Computed values

BK₂NaP₂ in C2/m; r2SCAN+rVV10; isochoric molar heat capacity at 50 K: 49.8 J/(mol K); isochoric molar heat capacity at 100 K: 91.2 J/(mol K); isochoric molar heat capacity at 200 K: 120.6 J/(mol K); isochoric molar heat capacity at 298 K: 131.4 J/(mol K); isochoric molar heat capacity at 600 K: 142.8 J/(mol K); isochoric molar heat capacity at 1000 K: 147.0 J/(mol K)